First-principles data

| Compound | Space group | Theory | Result |
|---|---|---|---|
| Ni₃CoO₄ | P2/m, no. 10 | PBEsol | unit-cell volume (8 atoms) 70.42 Å³; volume per atom 8.803 Å³ |
| PdNb | P4/nmm, no. 129 | r²SCAN+SOC | unit-cell volume 66.18 Å³; number of atoms in the cell 4 |
| Al4PAs3 | Pmm2 | MACE-MPA-0 (machine-learned potential) | cell volume 181.3 Å³; number of formula units Z 1 |
| PbIr | Cmcm, no. 63 | r²SCAN | cell volume 168.1 Å³; number of formula units Z 4; volume per atom 21.01 Å³ |
| tin selenide (SnSe) | Pm3̄m, no. 221 | rSCAN | unit-cell volume (Z = 1) 49.00 Å³ |
| Sn₂RuY₂ | C2/m, no. 12 | r²SCAN | unit-cell volume 483.8 Å³; number of formula units Z 4 |
| PdAgCo₂ | P2/m, no. 10 | PBEsol | unit-cell volume 52.83 Å³; number of atoms in the cell 4 |
| Ga₂La₃Ge₄ | C2/m, no. 12 | r²SCAN | unit cell volume 429.1 Å³; number of formula units Z 2 |
| Ni₃Sc₅ | P4/mmm, no. 123 | vdW-DF3-opt2 | cell volume 142.3 Å³; number of formula units Z 1 |
| BaGeO3 | P212121 | HSE06 | unit cell volume 344.0 Å³; number of formula units Z 4; volume per atom 17.20 Å³ |
| Li₂VPO₄F₂ | P2₁/c, no. 14 | r²SCAN+U | unit cell volume (Z = 4) 438.8 Å³ |
| C₁₈H₁₅Br₂Sb | Fdd2, no. 43 | r²SCAN+rVV10 | volume of the conventional unit cell (288 atoms) 3361 Å³; volume per atom 11.67 Å³ |